Computed values

C₄H₆N₇NaO₂ (P2₁/c, No. 14), H vacancy defect (Vac_H), site 4e at 0.49 0.59 0.25, in equilibrium with the phases into which the crystal would decompose
functional: r²SCAN+rVV10 with HSE06 band edges
formation energy at the VBM for charge state +1: -1.33 eV
formation energy at the VBM for charge state 0: 1.43 eV
formation energy at the VBM for charge state -1: 5.64 eV

Zr2As5 (Cmcm)
functional: r²SCAN+rVV10
Zr 4d electron count per atom (filled states): 3.0
occupied Zr 4d band centre relative to EF: -2.65 eV
As 4s electron count per atom (filled states): 1.7
occupied As 4s band centre relative to EF: -10.72 eV
As 4p electron count per atom (filled states): 3.4
occupied As 4p band centre relative to EF: -3.10 eV

PtGe on AlP(001)
functional: r²SCAN
γ_int: 0.69 J/m2

InGa3As4 (P-43m), Mg on In's site, in the growth that favours it most
functional: r²SCAN+rVV10 with HSE06 band edges
formation energy at the VBM for charge state 0: 0.90 eV
formation energy at the VBM for charge state -1: 0.93 eV